According to r²SCAN shifted to the HSE06 gap, CsLi6BiO6 (cesium lithium bismuth oxide) in R-3m, no. 166 has a direct absorption onset at α = 1 μm⁻¹ of 3.66 eV, a computed blueshift of the absorption onset from the bandgap of 0.43 eV, a direct absorption onset at α = 10 μm⁻¹ of 4.15 eV, an absorption coefficient at 589 nm from direct transitions of 0.00 per μm and an ideal solar cell efficiency for a 0.5 μm thick absorber with direct absorption only of 0.6 %.
According to r²SCAN+rVV10, YBiTe3 in R3m has a maximum phonon frequency of 194 cm^-1, a zone-center wavenumber νLO of the highest longitudinal mode of 194 cm^-1, an average phonon frequency of 98 cm^-1, a Debye characteristic temperature from the first moment of the phonon spectrum of 188 K, a largest phonon band gap of 0 cm^-1 and a zero-point energy (ZPE) of 18.2 meV per atom.